At the PET-OMAD-S (machine-learned potential) level, SrSi in Cmcm shows a lowest zone-center optical phonon frequency (negative if imaginary) of 103.8 cm-1, a mean linear thermal expansivity at 300 K of 16.82 ppm/°C, an average Grüneisen parameter at 300 K of 1.479, a Cp at 300 K of 47.90 J/(mol K) and a S at 298.15 K of 68.68 J/(mol K).

According to PET-OMAD-S (machine-learned potential), cubic Na2S has a lowest zone-center optical phonon frequency (negative if imaginary) of 185.7 cm-1, a mean linear thermal expansivity at 300 K of 32.62 ppm/°C, an average Grüneisen parameter at 300 K of 1.632, a Cp at 300 K of 74.10 J/(mol K) and a S at 298.15 K of 97.80 J/(mol K). Experimentally, it has a heat capacity of 82.8 J/(mol K) (298 K) and a standard entropy of 23.4 cal/(mol K) (298 K).

At the DFT (PBEsol) level, CdHgSe2 in P-4m2 shows a lowest zone-center optical phonon frequency (negative if imaginary) of 25.73 cm-1, a mean linear thermal expansivity at 300 K of 2.859 ppm/°C, an average Grüneisen parameter at 300 K of 0.317, a Cp at 300 K of 96.76 J/(mol K) and a S at 298.15 K of 186.44 J/(mol K).

At the PET-OMAD-S (machine-learned potential) level, ScInN2 in R3m shows a lowest zone-center optical phonon frequency (negative if imaginary) of 102.9 cm-1, a mean linear thermal expansivity at 300 K of 3.980 ppm/°C, an average Grüneisen parameter at 300 K of 0.758, a Cp at 300 K of 76.92 J/(mol K) and a S at 298.15 K of 79.00 J/(mol K).

At the DFT (PBEsol) level, TiRuNiSi2 in I-4m2 shows a lowest zone-center optical phonon frequency (negative if imaginary) of 137.6 cm-1, a mean linear thermal expansivity at 300 K of 8.390 ppm/°C, an average Grüneisen parameter at 300 K of 1.799, a Cp at 300 K of 111.35 J/(mol K) and a S at 298.15 K of 130.60 J/(mol K).

According to PET-OMAD-S (machine-learned potential), MoPt2-type VPt2 has a lowest zone-center optical phonon frequency (negative if imaginary) of 108.2 cm-1, a mean linear thermal expansivity at 300 K of 8.221 ppm/°C, an average Grüneisen parameter at 300 K of 2.324, a Cp at 300 K of 72.12 J/(mol K) and a S at 298.15 K of 101.64 J/(mol K).

According to PET-OMAD-S (machine-learned potential), defect chalcopyrite HgAl2Se4 has a lowest zone-center optical phonon frequency (negative if imaginary) of 47.75 cm-1, a mean linear thermal expansivity at 300 K of 9.130 ppm/°C, an average Grüneisen parameter at 300 K of 0.640, a Cp at 300 K of 161.98 J/(mol K) and a S at 298.15 K of 257.11 J/(mol K).

At the DFT (PBEsol) level, stannite Cu2ZnGeTe4 shows a lowest zone-center optical phonon frequency (negative if imaginary) of 50.85 cm-1, a mean linear thermal expansivity at 300 K of 8.167 ppm/°C, an average Grüneisen parameter at 300 K of 0.932, a Cp at 300 K of 193.20 J/(mol K) and a S at 298.15 K of 325.20 J/(mol K).